{"formula": "La3Pd2Cu9", "sg": "Immm", "xc": "r2SCAN", "ΔE_hull [meV atom⁻¹]": 59, "E_coh [eV/atom]": 4.19, "density of states at the Fermi level [per eV per atom]": 0.38, "unrenormalized Sommerfeld coefficient γ0 [mJ/(mol K²)]": 12.5, "volumetric mass density [g/cm^3]": 8.28}
{"formula": "orthorhombic Nb₂(PO₄)₃", "sg": "No. 60", "xc": "r2SCAN", "ΔE_hull [meV atom⁻¹]": 0.0, "E_coh [eV/atom]": 5.95, "density of states at the Fermi level [per eV per atom]": 0.18, "unrenormalized Sommerfeld coefficient γ0 [mJ/(mol K²)]": 7.0, "volumetric mass density [g/cm^3]": 3.30}
{"formula": "orthorhombic lutetium tritelluride (LuTe₃)", "sg": "No. 63", "xc": "r2SCAN+rVV10", "ΔE_hull [meV atom⁻¹]": 30, "E_coh [eV/atom]": 3.96, "density of states at the Fermi level [per eV per atom]": 0.20, "unrenormalized Sommerfeld coefficient γ0 [mJ/(mol K²)]": 1.88, "volumetric mass density [g/cm^3]": 7.96, "E_form (SOC) [eV/atom]": -0.928}
{"formula": "MoPd3Cu2", "sg": "P4/mmm", "xc": "r2SCAN", "ΔE_hull [meV atom⁻¹]": 21, "E_coh [eV/atom]": 4.37, "density of states at the Fermi level [per eV per atom]": 0.62, "unrenormalized Sommerfeld coefficient γ0 [mJ/(mol K²)]": 8.70, "volumetric mass density [g/cm^3]": 10.87}
{"formula": "orthorhombic Ca₂Pd₄Zn₅", "sg": "No. 69", "xc": "r2SCAN", "ΔE_hull [meV atom⁻¹]": 40, "E_coh [eV/atom]": 3.11, "density of states at the Fermi level [per eV per atom]": 0.32, "unrenormalized Sommerfeld coefficient γ0 [mJ/(mol K²)]": 8.2, "volumetric mass density [g/cm^3]": 6.86}
{"formula": "tetragonal NbV₅Sn₂", "sg": "No. 115", "xc": "r2SCAN", "ΔE_hull [meV atom⁻¹]": 37, "E_coh [eV/atom]": 4.66, "density of states at the Fermi level [per eV per atom]": 0.79, "unrenormalized Sommerfeld coefficient γ0 [mJ/(mol K²)]": 14.96, "volumetric mass density [g/cm^3]": 7.50, "E_form (SOC) [eV/atom]": -0.123}
{"formula": "orthorhombic MoRh₂Ir", "sg": "No. 40", "xc": "r2SCAN", "ΔE_hull [meV atom⁻¹]": 0.0, "E_coh [eV/atom]": 6.21, "density of states at the Fermi level [per eV per atom]": 0.72, "unrenormalized Sommerfeld coefficient γ0 [mJ/(mol K²)]": 6.84, "volumetric mass density [g/cm^3]": 14.52, "E_form (SOC) [eV/atom]": -0.305}
{"formula": "hexagonal Ti₄AlC₂As", "sg": "No. 187", "xc": "r2SCAN", "ΔE_hull [meV atom⁻¹]": 49, "E_coh [eV/atom]": 5.94, "density of states at the Fermi level [per eV per atom]": 0.55, "unrenormalized Sommerfeld coefficient γ0 [mJ/(mol K²)]": 10.32, "volumetric mass density [g/cm^3]": 4.85}
{"formula": "rhombohedral Pd₃Pb₂Se₂", "sg": "No. 166", "xc": "r2SCAN", "ΔE_hull [meV atom⁻¹]": 6, "E_coh [eV/atom]": 3.74, "density of states at the Fermi level [per eV per atom]": 0.38, "unrenormalized Sommerfeld coefficient γ0 [mJ/(mol K²)]": 6.23, "volumetric mass density [g/cm^3]": 9.73, "E_form (SOC) [eV/atom]": -0.415, "experimental value": "Pd3Pb2Se2 (phase not stated): density = 10.131 g/cm³ (calculated from X-ray cell)"}
{"formula": "Sr2NiRhIn4", "sg": "Amm2", "xc": "r2SCAN", "ΔE_hull [meV atom⁻¹]": 27, "E_coh [eV/atom]": 3.42, "density of states at the Fermi level [per eV per atom]": 0.47, "unrenormalized Sommerfeld coefficient γ0 [mJ/(mol K²)]": 8.96, "volumetric mass density [g/cm^3]": 6.94}
{"formula": "orthorhombic CaAuZn₂Al", "sg": "No. 44", "xc": "r2SCAN", "ΔE_hull [meV atom⁻¹]": 48, "E_coh [eV/atom]": 2.87, "density of states at the Fermi level [per eV per atom]": 0.45, "unrenormalized Sommerfeld coefficient γ0 [mJ/(mol K²)]": 5.35, "volumetric mass density [g/cm^3]": 6.76, "E_form (SOC) [eV/atom]": -0.470}
{"formula": "orthorhombic FeNi", "sg": "No. 59", "xc": "r2SCAN", "ΔE_hull [meV atom⁻¹]": 62, "E_coh [eV/atom]": 4.70, "density of states at the Fermi level [per eV per atom]": 0.68, "unrenormalized Sommerfeld coefficient γ0 [mJ/(mol K²)]": 3.22, "volumetric mass density [g/cm^3]": 8.45, "experimental value": "FeNi (tetrataenite, P4/mmm): density = 8.28 g/cm³"}
{"formula": "tetragonal Ti₂RhGe₂", "sg": "No. 127", "xc": "r2SCAN", "ΔE_hull [meV atom⁻¹]": 49, "E_coh [eV/atom]": 5.23, "density of states at the Fermi level [per eV per atom]": 0.52, "unrenormalized Sommerfeld coefficient γ0 [mJ/(mol K²)]": 6.15, "volumetric mass density [g/cm^3]": 7.38}
{"formula": "Ti4Mo2Si5", "sg": "Ibam", "xc": "r2SCAN", "ΔE_hull [meV atom⁻¹]": 2, "E_coh [eV/atom]": 5.57, "density of states at the Fermi level [per eV per atom]": 0.38, "unrenormalized Sommerfeld coefficient γ0 [mJ/(mol K²)]": 9.8, "volumetric mass density [g/cm^3]": 5.45}
{"formula": "tetragonal Ca₂Au₇Ge", "sg": "No. 115", "xc": "r2SCAN", "ΔE_hull [meV atom⁻¹]": 88, "E_coh [eV/atom]": 3.64, "density of states at the Fermi level [per eV per atom]": 0.31, "unrenormalized Sommerfeld coefficient γ0 [mJ/(mol K²)]": 7.3, "volumetric mass density [g/cm^3]": 12.07, "E_form (SOC) [eV/atom]": -0.439}
{"formula": "orthorhombic Y₃Ru₂Sn₇", "sg": "No. 65", "xc": "r2SCAN", "ΔE_hull [meV atom⁻¹]": 95, "E_coh [eV/atom]": 4.44, "density of states at the Fermi level [per eV per atom]": 0.56, "unrenormalized Sommerfeld coefficient γ0 [mJ/(mol K²)]": 15.8, "volumetric mass density [g/cm^3]": 7.41, "E_form (SOC) [eV/atom]": -0.458}
{"formula": "hexagonal ordered VSe₁.₅S₀.₅", "sg": "No. 187", "xc": "r2SCAN+rVV10", "ΔE_hull [meV atom⁻¹]": 32, "E_coh [eV/atom]": 4.40, "density of states at the Fermi level [per eV per atom]": 0.07, "unrenormalized Sommerfeld coefficient γ0 [mJ/(mol K²)]": 0.51, "volumetric mass density [g/cm^3]": 5.17}
{"formula": "monoclinic SrAlSn₃", "sg": "No. 12", "xc": "r2SCAN", "ΔE_hull [meV atom⁻¹]": 134, "E_coh [eV/atom]": 3.26, "density of states at the Fermi level [per eV per atom]": 0.37, "unrenormalized Sommerfeld coefficient γ0 [mJ/(mol K²)]": 4.30, "volumetric mass density [g/cm^3]": 5.55, "E_form (SOC) [eV/atom]": -0.228}
{"formula": "orthorhombic Rb₂CuBr₃Cl", "sg": "No. 71", "xc": "r2SCAN+U+rVV10", "ΔE_hull [meV atom⁻¹]": 31, "density of states at the Fermi level [per eV per atom]": 0.14, "unrenormalized Sommerfeld coefficient γ0 [mJ/(mol K²)]": 2.38, "volumetric mass density [g/cm^3]": 4.02}
{"formula": "monoclinic ScMg₂Au₈", "sg": "No. 12", "xc": "r2SCAN", "ΔE_hull [meV atom⁻¹]": 25, "E_coh [eV/atom]": 3.68, "density of states at the Fermi level [per eV per atom]": 0.29, "unrenormalized Sommerfeld coefficient γ0 [mJ/(mol K²)]": 7.4, "volumetric mass density [g/cm^3]": 14.36, "E_form (SOC) [eV/atom]": -0.521}
{"formula": "cubic Nb₃Ru", "sg": "No. 223", "xc": "r2SCAN", "ΔE_hull [meV atom⁻¹]": 9, "E_coh [eV/atom]": 6.64, "density of states at the Fermi level [per eV per atom]": 0.75, "unrenormalized Sommerfeld coefficient γ0 [mJ/(mol K²)]": 7.08, "volumetric mass density [g/cm^3]": 9.28}
{"formula": "hexagonal Sc₆AlTe₂", "sg": "No. 189", "xc": "r2SCAN", "ΔE_hull [meV atom⁻¹]": 20, "E_coh [eV/atom]": 4.31, "density of states at the Fermi level [per eV per atom]": 0.75, "unrenormalized Sommerfeld coefficient γ0 [mJ/(mol K²)]": 15.84, "volumetric mass density [g/cm^3]": 4.45, "E_form (SOC) [eV/atom]": -0.716}
{"formula": "Zr3Ru4Zn", "sg": "R-3m", "xc": "r2SCAN", "ΔE_hull [meV atom⁻¹]": 2, "E_coh [eV/atom]": 6.04, "density of states at the Fermi level [per eV per atom]": 0.38, "unrenormalized Sommerfeld coefficient γ0 [mJ/(mol K²)]": 7.12, "volumetric mass density [g/cm^3]": 9.48}
{"formula": "orthorhombic gallium bismuthide (GaBi)", "sg": "No. 69", "xc": "r2SCAN+rVV10", "ΔE_hull [meV atom⁻¹]": 173, "E_coh [eV/atom]": 2.62, "density of states at the Fermi level [per eV per atom]": 0.42, "unrenormalized Sommerfeld coefficient γ0 [mJ/(mol K²)]": 1.98, "volumetric mass density [g/cm^3]": 9.00, "E_form (SOC) [eV/atom]": 0.178}
{"formula": "Mg3Zr", "sg": "Pm-3m", "xc": "r2SCAN", "ΔE_hull [meV atom⁻¹]": 37, "E_coh [eV/atom]": 2.68, "density of states at the Fermi level [per eV per atom]": 0.71, "unrenormalized Sommerfeld coefficient γ0 [mJ/(mol K²)]": 6.68, "volumetric mass density [g/cm^3]": 3.08}
{"formula": "tetragonal FrFe₂F₆", "sg": "No. 141", "xc": "r2SCAN+U", "ΔE_hull [meV atom⁻¹]": 14, "density of states at the Fermi level [per eV per atom]": 0.35, "unrenormalized Sommerfeld coefficient γ0 [mJ/(mol K²)]": 7.47, "volumetric mass density [g/cm^3]": 5.08, "E_form (SOC) [eV/atom]": -2.737}
{"formula": "Zr2Co12P7", "sg": "P-6", "xc": "r2SCAN", "ΔE_hull [meV atom⁻¹]": 0.0, "E_coh [eV/atom]": 5.10, "density of states at the Fermi level [per eV per atom]": 0.34, "unrenormalized Sommerfeld coefficient γ0 [mJ/(mol K²)]": 16.6, "volumetric mass density [g/cm^3]": 7.66}
{"formula": "Hg", "sg": "Im-3m", "xc": "r2SCAN", "ΔE_hull [meV atom⁻¹]": 0.0, "E_coh [eV/atom]": 0.47, "density of states at the Fermi level [per eV per atom]": 0.19, "unrenormalized Sommerfeld coefficient γ0 [mJ/(mol K²)]": 0.45, "volumetric mass density [g/cm^3]": 12.33, "E_form (SOC) [eV/atom]": 0.027, "experimental value": "Hg (solid, R-3m): cohesive energy = 15 kcal/mol, Sommerfeld coefficient = 1.86 mJ/(mol K²), density = 14.193 g/cm³ (solid at melting point)"}
{"formula": "tetragonal LaPd₂Au", "sg": "No. 123", "xc": "r2SCAN", "ΔE_hull [meV atom⁻¹]": 76, "E_coh [eV/atom]": 4.63, "density of states at the Fermi level [per eV per atom]": 0.23, "unrenormalized Sommerfeld coefficient γ0 [mJ/(mol K²)]": 2.16, "volumetric mass density [g/cm^3]": 11.66, "E_form (SOC) [eV/atom]": -0.743}
{"formula": "Hf₃SnC₂ MAX phase", "xc": "r2SCAN", "ΔE_hull [meV atom⁻¹]": 0.0, "E_coh [eV/atom]": 7.21, "density of states at the Fermi level [per eV per atom]": 0.26, "unrenormalized Sommerfeld coefficient γ0 [mJ/(mol K²)]": 3.60, "volumetric mass density [g/cm^3]": 11.94, "E_form (SOC) [eV/atom]": -0.949, "experimental value": "density = 12.3 g/cm³ (theoretical density from lattice parameters)"}
{"formula": "tetragonal Y₄PdAg₃", "sg": "No. 123", "xc": "r2SCAN", "ΔE_hull [meV atom⁻¹]": 11, "E_coh [eV/atom]": 4.11, "density of states at the Fermi level [per eV per atom]": 0.62, "unrenormalized Sommerfeld coefficient γ0 [mJ/(mol K²)]": 11.60, "volumetric mass density [g/cm^3]": 7.03}
{"formula": "orthorhombic SrIrIn₂", "sg": "No. 63", "xc": "r2SCAN", "ΔE_hull [meV atom⁻¹]": 0.0, "E_coh [eV/atom]": 3.96, "density of states at the Fermi level [per eV per atom]": 0.49, "unrenormalized Sommerfeld coefficient γ0 [mJ/(mol K²)]": 4.64, "volumetric mass density [g/cm^3]": 8.71, "E_form (SOC) [eV/atom]": -0.517}